Cs2SI2Br4 (I4/mmm) by PET-MAD-S 1.6 (machine-learned potential) → elastic constant C44 7.84 GPa, Poisson's ratio (Hill average) 0.298, longitudinal speed of sound in a polycrystal 2.069 km/s, transverse speed of sound in a polycrystal 1.110 km/s, elastic Debye temperature 110.8 K
Nb4AlC2As (P-6m2) by DFT (r2SCAN) (remark: metallic, and in good metals electrons carry most of the heat) → electronic thermal conductivity by Wiedemann Franz at 300 K 27 W/(m K), bulk over shear modulus 1.59, longitudinal sound speed 7.04 km/s, transverse sound speed 4.11 km/s, mean sound speed 4.56 km/s, Debye temperature 557 K, minimum lattice thermal conductivity 1.4 W/(m K)
MoPt2Al (P4/mmm) by DFT (PBEsol) → lowest optical phonon at the zone centre (negative if imaginary) 82.49 cm⁻¹
Al(100) grown on CaS(100) by r²SCAN+rVV10 → shortest distance across 2.72 Å, interface dipole 1.58 eV